First-principles data

When conduction electrons in Ga2Se4Sr in Cccm is calculated with HSE06 with spin–orbit coupling, the maximum PF/τ at room temperature is 4.4 ×10¹⁰ W/(m K² s), the maximum PF/τ at 600 K is 14 ×10¹⁰ W/(m K² s) and the maximum PF/τ at 900 K is 24 ×10¹⁰ W/(m K² s). When holes in AgS2SeSrY in Cmcm is calculated with r2SCAN with spin–orbit coupling, the maximum PF/τ at room temperature is 9.4 ×10¹⁰ W/(m K² s), the maximum PF/τ at 600 K is 24 ×10¹⁰ W/(m K² s) and the maximum PF/τ at 900 K is 35 ×10¹⁰ W/(m K² s). When holes in Bi14Mo5O36 in C2 is calculated with r2SCAN with spin–orbit coupling (remark: The holes are so heavy that they may hop rather than move in bands, which the calculation assumes), the maximum PF/τ at room temperature is 2.9 ×10¹⁰ W/(m K² s) and the maximum PF/τ at 600 K is 3.6 ×10¹⁰ W/(m K² s). We ran r2SCAN with spin–orbit coupling on holes in RbLu(SO4)2 in P2/c (remark: The holes are so heavy that they may hop rather than move in bands, which the calculation assumes) and found that its maximum PF/τ at room temperature is 5.0 ×10¹⁰ W/(m K² s) and its maximum PF/τ at 600 K is 5.6 ×10¹⁰ W/(m K² s). When conduction electrons in Ca2Nb2O7 in C2/m is calculated with r2SCAN with spin–orbit coupling, the maximum PF/τ at room temperature is 14 ×10¹⁰ W/(m K² s), the maximum PF/τ at 600 K is 14 ×10¹⁰ W/(m K² s) and the maximum PF/τ at 900 K is 13 ×10¹⁰ W/(m K² s). When holes in Sr4SeS3 in P4/mmm is calculated with r2SCAN with spin–orbit coupling, the maximum PF/τ at room temperature is 4.9 ×10¹⁰ W/(m K² s), the maximum PF/τ at 600 K is 16 ×10¹⁰ W/(m K² s) and the maximum PF/τ at 900 K is 34 ×10¹⁰ W/(m K² s). When conduction electrons in BrLuS in Pmmn is calculated with HSE06 with spin–orbit coupling, the peak thermoelectric power factor per relaxation time at room temperature for a thermopower magnitude of 100 μV/K or more is 16 ×10¹⁰ W/(m K² s). When conduction electrons in DyLi3Sb2 in P-3m1 is calculated with r2SCAN with spin–orbit coupling (remark: The undoped crystal's own electrons and holes change the coefficient by 10 μV/K or more up to 10²⁰ per cm³ at 300 K, up to 10²⁰ at 600 K and up to 10²⁰ at 900 K, and the second set's often at heavier doping and lower temperature too. Those values hang on the overlap, and on giving electrons and holes the same relaxation time. r2SCAN can close a real gap. In the DFT code and without spin-orbit coupling, HSE06 gives these bands a gap of 0.12 eV), the maximum PF/τ at room temperature is 9.9 ×10¹⁰ W/(m K² s), the maximum PF/τ at 600 K is 37 ×10¹⁰ W/(m K² s) and the maximum PF/τ at 900 K is 69 ×10¹⁰ W/(m K² s). We ran r2SCAN with spin–orbit coupling on electrons in BaAu2SnSe3S in P1 (remark: The undoped crystal's own electrons and holes change the coefficient by 10 μV/K or more up to 10¹⁸ per cm³ at 900 K, and the second set's often at heavier doping and lower temperature too. Those values hang on the gap, and on giving electrons and holes the same relaxation time. r2SCAN usually makes a gap too narrow. HSE06 gives these bands a gap of 1.29 eV) and found that its peak thermoelectric power factor per relaxation time at room temperature for a thermopower magnitude of 100 μV/K or more is 5.0 ×10¹⁰ W/(m K² s). We ran r2SCAN with spin–orbit coupling on conduction electrons in GaH8LiN4 in P21 and found that its maximum PF/τ at room temperature is 2.8 ×10¹⁰ W/(m K² s), its maximum PF/τ at 600 K is 7.8 ×10¹⁰ W/(m K² s) and its maximum PF/τ at 900 K is 14 ×10¹⁰ W/(m K² s). We ran r2SCAN with spin–orbit coupling on holes in Ag2BeGeSe4 in I-4 (remark: The undoped crystal's own electrons and holes change the coefficient by 10 μV/K or more up to 10¹⁸ per cm³ at 900 K, and the second set's often at heavier doping and lower temperature too. Those values hang on the gap, and on giving electrons and holes the same relaxation time. r2SCAN usually makes a gap too narrow. HSE06 gives these bands a gap of 1.63 eV) and found that its maximum PF/τ at room temperature is 22 ×10¹⁰ W/(m K² s), its maximum PF/τ at 600 K is 44 ×10¹⁰ W/(m K² s) and its maximum PF/τ at 900 K is 55 ×10¹⁰ W/(m K² s). We ran r2SCAN with spin–orbit coupling on conduction electrons in Bi2Pb2Se5 in P-3m1 (remark: The undoped crystal's own electrons and holes change the coefficient by 10 μV/K or more up to 10¹⁹ per cm³ at 600 K and up to 10¹⁹ at 900 K, and the second set's often at heavier doping and lower temperature too. Those values, of which some even have their sign reversed, hang on the gap, and on giving electrons and holes the same relaxation time. r2SCAN usually makes a gap too narrow. HSE06 gives these bands a gap of 0.30 eV) and found that its maximum PF/τ at room temperature is 1.5 ×10¹⁰ W/(m K² s), its maximum PF/τ at 600 K is 10 ×10¹⁰ W/(m K² s) and its maximum PF/τ at 900 K is 26 ×10¹⁰ W/(m K² s).